Computed values

Within r²SCAN, Cu₄Zn₄Al (I4/mmm, no. 139) is found to have a plasma frequency of 8.64 eV, a rms Fermi velocity of 12.6 ×10⁵ m/s, a resistivity times mean free path of 8.53 ×10⁻¹⁶ Ω m², a lowest plasma frequency of 8.30 eV, a highest plasma frequency of 8.80 eV and a resistivity times mean free path along best axis of 8.31 ×10⁻¹⁶ Ω m².

Within r²SCAN, Ti₂MnFeIr₂Al₂ (P4̄m2, no. 115) is found to have a plasma frequency of 3.04 eV, a rms Fermi velocity of 3.20 ×10⁵ m/s, a resistivity times mean free path of 18.5 ×10⁻¹⁶ Ω m², a lowest plasma frequency of 2.86 eV, a highest plasma frequency of 3.36 eV and a resistivity times mean free path along best axis of 15.9 ×10⁻¹⁶ Ω m².

Within r2SCAN+rVV10, Ba₂CaYTe₄ (P2/m, no. 10) is found to have a plasma frequency of 2.95 eV, a rms Fermi velocity of 6.45 ×10⁵ m/s, a resistivity times mean free path of 36.7 ×10⁻¹⁶ Ω m², a lowest plasma frequency of 2.80 eV, a highest plasma frequency of 3.08 eV and a resistivity times mean free path along best axis of 34.3 ×10⁻¹⁶ Ω m².

Ti₆FeS₂ (P6̄2m, no. 189) was studied in r²SCAN, where its plasma frequency equals 3.01 eV, its rms Fermi velocity equals 2.75 ×10⁵ m/s, its resistivity times mean free path equals 15.8 ×10⁻¹⁶ Ω m², its lowest plasma frequency equals 2.01 eV, its highest plasma frequency equals 4.37 eV and its resistivity times mean free path along best axis equals 7.54 ×10⁻¹⁶ Ω m².

Within r²SCAN, Fe₃PtAs₄ (Pm, no. 6) is found to have a plasma frequency of 2.70 eV, a rms Fermi velocity of 3.09 ×10⁵ m/s, a resistivity times mean free path of 23.5 ×10⁻¹⁶ Ω m², a lowest plasma frequency of 2.21 eV, a highest plasma frequency of 2.93 eV and a resistivity times mean free path along best axis of 20.0 ×10⁻¹⁶ Ω m².

Sr₂Rh₂Ge (C2/c, no. 15) was studied in r²SCAN, where its plasma frequency equals 2.52 eV, its rms Fermi velocity equals 3.02 ×10⁵ m/s, its resistivity times mean free path equals 25.7 ×10⁻¹⁶ Ω m², its lowest plasma frequency equals 1.73 eV, its highest plasma frequency equals 3.36 eV and its resistivity times mean free path along best axis equals 15.8 ×10⁻¹⁶ Ω m².

Within r²SCAN, ordered Ba₀.₅Sr₀.₅Pt₂Sn (P6̄m2, no. 187) is found to have a plasma frequency of 5.66 eV, a rms Fermi velocity of 8.21 ×10⁵ m/s, a resistivity times mean free path of 13.9 ×10⁻¹⁶ Ω m², a lowest plasma frequency of 1.63 eV, a highest plasma frequency of 6.83 eV and a resistivity times mean free path along best axis of 9.66 ×10⁻¹⁶ Ω m².

Ta2Nb3Mo3 (Immm) was studied in r²SCAN, where its plasma frequency equals 6.57 eV, its rms Fermi velocity equals 6.09 ×10⁵ m/s, its resistivity times mean free path equals 7.49 ×10⁻¹⁶ Ω m², its lowest plasma frequency equals 5.51 eV, its highest plasma frequency equals 7.49 eV and its resistivity times mean free path along best axis equals 5.92 ×10⁻¹⁶ Ω m².

Chevrel-phase NaMo₆Se₈ was studied in r²SCAN, where its plasma frequency equals 1.35 eV, its rms Fermi velocity equals 1.56 ×10⁵ m/s, its resistivity times mean free path equals 48.5 ×10⁻¹⁶ Ω m², its lowest plasma frequency equals 1.08 eV, its highest plasma frequency equals 1.46 eV and its resistivity times mean free path along best axis equals 41.6 ×10⁻¹⁶ Ω m².

Within r²SCAN, Ca₂Cu₂Ga (Immm, no. 71) is found to have a plasma frequency of 4.43 eV, a rms Fermi velocity of 6.15 ×10⁵ m/s, a resistivity times mean free path of 16.7 ×10⁻¹⁶ Ω m², a lowest plasma frequency of 2.68 eV, a highest plasma frequency of 5.81 eV and a resistivity times mean free path along best axis of 10.8 ×10⁻¹⁶ Ω m².

Within r²SCAN, LaMgRu2Ge2 (P4mm) is found to have a plasma frequency of 2.89 eV, a rms Fermi velocity of 4.11 ×10⁵ m/s, a resistivity times mean free path of 26.0 ×10⁻¹⁶ Ω m², a lowest plasma frequency of 2.53 eV, a highest plasma frequency of 3.06 eV and a resistivity times mean free path along best axis of 22.5 ×10⁻¹⁶ Ω m².

LaRuGa₅ (P4/mmm, no. 123) was studied in r²SCAN, where its plasma frequency equals 4.62 eV, its rms Fermi velocity equals 6.93 ×10⁵ m/s, its resistivity times mean free path equals 16.4 ×10⁻¹⁶ Ω m², its lowest plasma frequency equals 4.14 eV, its highest plasma frequency equals 4.85 eV and its resistivity times mean free path along best axis equals 14.8 ×10⁻¹⁶ Ω m².

Within r²SCAN, Sc₅MgP₆ (C2/m, no. 12) is found to have a plasma frequency of 2.95 eV, a rms Fermi velocity of 5.53 ×10⁵ m/s, a resistivity times mean free path of 32.7 ×10⁻¹⁶ Ω m², a lowest plasma frequency of 2.90 eV, a highest plasma frequency of 2.98 eV and a resistivity times mean free path along best axis of 32.3 ×10⁻¹⁶ Ω m².

LaMg₁₀Pd₂ (Fmmm, no. 69) was studied in r²SCAN, where its plasma frequency equals 3.96 eV, its rms Fermi velocity equals 5.16 ×10⁵ m/s, its resistivity times mean free path equals 17.9 ×10⁻¹⁶ Ω m², its lowest plasma frequency equals 3.59 eV, its highest plasma frequency equals 4.50 eV and its resistivity times mean free path along best axis equals 14.4 ×10⁻¹⁶ Ω m².

VCrP (P6̄2m, no. 189) was studied in r²SCAN, where its plasma frequency equals 2.39 eV, its rms Fermi velocity equals 1.88 ×10⁵ m/s, its resistivity times mean free path equals 17.9 ×10⁻¹⁶ Ω m², its lowest plasma frequency equals 1.43 eV, its highest plasma frequency equals 3.61 eV and its resistivity times mean free path along best axis equals 8.32 ×10⁻¹⁶ Ω m².

Within r²SCAN, MoMnAl2 (P4mm) is found to have a plasma frequency of 2.47 eV, a rms Fermi velocity of 3.22 ×10⁵ m/s, a resistivity times mean free path of 27.8 ×10⁻¹⁶ Ω m², a lowest plasma frequency of 1.78 eV, a highest plasma frequency of 2.76 eV and a resistivity times mean free path along best axis of 23.2 ×10⁻¹⁶ Ω m².

Within r²SCAN, Ce₅Si₃ (I4/mcm, no. 140) is found to have a plasma frequency of 1.39 eV, a rms Fermi velocity of 1.36 ×10⁵ m/s, a resistivity times mean free path of 39.1 ×10⁻¹⁶ Ω m², a lowest plasma frequency of 1.35 eV, a highest plasma frequency of 1.47 eV and a resistivity times mean free path along best axis of 37.4 ×10⁻¹⁶ Ω m².

V₆RhCu (Pm3̄, no. 200) was studied in r²SCAN, where its plasma frequency equals 2.96 eV, its rms Fermi velocity equals 2.24 ×10⁵ m/s and its resistivity times mean free path equals 14.2 ×10⁻¹⁶ Ω m².

Within r²SCAN, Sc₂ZnGe₂ (P4/mbm, no. 127) is found to have a plasma frequency of 3.11 eV, a rms Fermi velocity of 4.48 ×10⁵ m/s, a resistivity times mean free path of 24.4 ×10⁻¹⁶ Ω m², a lowest plasma frequency of 3.06 eV, a highest plasma frequency of 3.14 eV and a resistivity times mean free path along best axis of 22.3 ×10⁻¹⁶ Ω m².

Sc₆PtAs₂S₃ (C2/m, no. 12) was studied in r²SCAN, where its plasma frequency equals 2.74 eV, its rms Fermi velocity equals 3.25 ×10⁵ m/s, its resistivity times mean free path equals 23.4 ×10⁻¹⁶ Ω m², its lowest plasma frequency equals 1.99 eV, its highest plasma frequency equals 3.33 eV and its resistivity times mean free path along best axis equals 16.9 ×10⁻¹⁶ Ω m².

Within r²SCAN, Zr₃Ti₂Co₄ (C2/m, no. 12) is found to have a plasma frequency of 2.49 eV, a rms Fermi velocity of 2.36 ×10⁵ m/s, a resistivity times mean free path of 20.9 ×10⁻¹⁶ Ω m², a lowest plasma frequency of 2.13 eV, a highest plasma frequency of 2.82 eV and a resistivity times mean free path along best axis of 17.6 ×10⁻¹⁶ Ω m².

Within r²SCAN, CaYPt2 (P4/mmm) is found to have a plasma frequency of 6.15 eV, a rms Fermi velocity of 8.77 ×10⁵ m/s, a resistivity times mean free path of 11.8 ×10⁻¹⁶ Ω m², a lowest plasma frequency of 6.12 eV, a highest plasma frequency of 6.21 eV and a resistivity times mean free path along best axis of 11.4 ×10⁻¹⁶ Ω m².

Hf₄Rh₃Cu (I4/mmm, no. 139) was studied in r²SCAN, where its plasma frequency equals 4.67 eV, its rms Fermi velocity equals 4.53 ×10⁵ m/s, its resistivity times mean free path equals 11.0 ×10⁻¹⁶ Ω m², its lowest plasma frequency equals 4.25 eV, its highest plasma frequency equals 4.86 eV and its resistivity times mean free path along best axis equals 10.1 ×10⁻¹⁶ Ω m².

NbCo₂Zn (Fm3̄m, no. 225) was studied in r²SCAN, where its plasma frequency equals 3.69 eV, its rms Fermi velocity equals 4.80 ×10⁵ m/s and its resistivity times mean free path equals 17.9 ×10⁻¹⁶ Ω m².

Sc₂RhGa₂ (C2/m, no. 12) was studied in r²SCAN, where its plasma frequency equals 3.77 eV, its rms Fermi velocity equals 4.32 ×10⁵ m/s, its resistivity times mean free path equals 16.0 ×10⁻¹⁶ Ω m², its lowest plasma frequency equals 1.71 eV, its highest plasma frequency equals 5.73 eV and its resistivity times mean free path along best axis equals 7.20 ×10⁻¹⁶ Ω m².

Dy₃NiSi₂ (Pnma, no. 62) was studied in r²SCAN, where its plasma frequency equals 1.41 eV, its rms Fermi velocity equals 2.03 ×10⁵ m/s, its resistivity times mean free path equals 54.8 ×10⁻¹⁶ Ω m², its lowest plasma frequency equals 1.20 eV, its highest plasma frequency equals 1.74 eV and its resistivity times mean free path along best axis equals 36.6 ×10⁻¹⁶ Ω m².

NiCo₅Te₈ (F4̄3m, no. 216) was studied in r²SCAN, where its plasma frequency equals 2.21 eV, its rms Fermi velocity equals 3.36 ×10⁵ m/s, its resistivity times mean free path equals 36.8 ×10⁻¹⁶ Ω m² and its spin polarisation of current equals 39 %.

Within r²SCAN, Rh₄Sb₃Te₅ (R3, no. 146) is found to have a plasma frequency of 2.24 eV, a rms Fermi velocity of 3.39 ×10⁵ m/s, a resistivity times mean free path of 34.1 ×10⁻¹⁶ Ω m², a lowest plasma frequency of 1.88 eV, a highest plasma frequency of 2.39 eV and a resistivity times mean free path along best axis of 30.7 ×10⁻¹⁶ Ω m².

Co2FeSi (P4/mmm) was studied in r²SCAN, where its plasma frequency equals 5.63 eV, its rms Fermi velocity equals 5.86 ×10⁵ m/s, its resistivity times mean free path equals 11.3 ×10⁻¹⁶ Ω m², its lowest plasma frequency equals 5.53 eV, its highest plasma frequency equals 5.68 eV and its resistivity times mean free path along best axis equals 10.8 ×10⁻¹⁶ Ω m².

ordered CoGa₀.₈Al₀.₂ (P4/mmm, no. 123) was studied in r²SCAN, where its plasma frequency equals 4.31 eV, its rms Fermi velocity equals 5.18 ×10⁵ m/s, its resistivity times mean free path equals 14.4 ×10⁻¹⁶ Ω m², its lowest plasma frequency equals 3.07 eV, its highest plasma frequency equals 4.81 eV and its resistivity times mean free path along best axis equals 11.3 ×10⁻¹⁶ Ω m².

Within r²SCAN, Sr₂Pd₄In₃Sn (P4̄m2, no. 115) is found to have a plasma frequency of 4.58 eV, a rms Fermi velocity of 6.54 ×10⁵ m/s, a resistivity times mean free path of 15.9 ×10⁻¹⁶ Ω m², a lowest plasma frequency of 3.28 eV, a highest plasma frequency of 5.10 eV and a resistivity times mean free path along best axis of 12.9 ×10⁻¹⁶ Ω m².

Within r²SCAN, Ta2CoP (P21/m) is found to have a plasma frequency of 3.12 eV, a rms Fermi velocity of 3.43 ×10⁵ m/s, a resistivity times mean free path of 18.6 ×10⁻¹⁶ Ω m², a lowest plasma frequency of 2.53 eV, a highest plasma frequency of 3.94 eV and a resistivity times mean free path along best axis of 11.8 ×10⁻¹⁶ Ω m².